Simulation summary

crystal  symmetry  case  method  result
wolframite-type WZnO4  -  at 600 K  r2SCAN meta-GGA  median speed (heat carriers along the best direction) 2.2 km/s; median lifetime (heat carriers along the best direction) 1.8 ps
NbP2S6  P1, triclinic  at 600 K  r2SCAN+rVV10  median speed (heat carriers along the worst direction) 1.6 km/s; median lifetime (heat carriers along the worst direction) 12 ps
InSe3  P1, triclinic  at 300 K  r2SCAN+rVV10  median speed (heat carriers along the worst direction) 0.89 km/s; median lifetime (heat carriers along the worst direction) 9.0 ps
CuSbTe2  Pnma, orthorhombic  at 300 K  r2SCAN+rVV10  median speed (heat carriers along the worst direction) 1.1 km/s; median lifetime (heat carriers along the worst direction) 27 ps
FeCu2F6  P21/c, monoclinic  at 300 K  r2SCAN+U  median speed (heat carriers along the worst direction) 1.4 km/s; median lifetime (heat carriers along the worst direction) 6.0 ps
CdBiO2Cl  P21/m, monoclinic  at 300 K  r2SCAN+rVV10  median speed (heat carriers along the best direction) 1.7 km/s; median lifetime (heat carriers along the best direction) 6.2 ps
AgBiO2  P21/m  at 300 K  r2SCAN+rVV10  median speed (heat carriers along the worst direction) 0.94 km/s; median lifetime (heat carriers along the worst direction) 18 ps
Cr2S3  P21/m, monoclinic  at 600 K  r2SCAN meta-GGA  median speed (heat carriers along the best direction) 2.5 km/s; median lifetime (heat carriers along the best direction) 6.1 ps
CaTi2SnO6  Amm2  at 300 K  r2SCAN meta-GGA  median speed (heat carriers along the worst direction) 2.1 km/s; median lifetime (heat carriers along the worst direction) 9.6 ps
CuTmB5O10  Ibam, orthorhombic  at 600 K  r2SCAN meta-GGA  median speed (heat carriers along the worst direction) 2.3 km/s; median lifetime (heat carriers along the worst direction) 2.8 ps
Gd6Cs2N2Te7  C2/m, monoclinic  at 600 K  r2SCAN+rVV10  median speed (heat carriers along the worst direction) 0.95 km/s; median lifetime (heat carriers along the worst direction) 10 ps
Ge3SeS2  P21/m, monoclinic  at 300 K  r2SCAN+rVV10  median speed (heat carriers along the worst direction) 1.5 km/s; median lifetime (heat carriers along the worst direction) 15 ps
InBr3  C2/m, monoclinic  at 600 K  r2SCAN+rVV10  median speed (heat carriers along the worst direction) 0.98 km/s; median lifetime (heat carriers along the worst direction) 8.6 ps
CdPb2O2Br2  C2/m, monoclinic  at 600 K  r2SCAN+rVV10  median speed (heat carriers along the best direction) 1.3 km/s; median lifetime (heat carriers along the best direction) 4.5 ps
jeremejevite (Al6B5O15F3)  -  at 300 K  r2SCAN meta-GGA  median speed (heat carriers along the best direction) 4.5 km/s; median lifetime (heat carriers along the best direction) 14 ps
Ga2NiCl8  C2/c, monoclinic  at 300 K  r2SCAN+U+rVV10  median speed (heat carriers along the best direction) 1.6 km/s; median lifetime (heat carriers along the best direction) 5.1 ps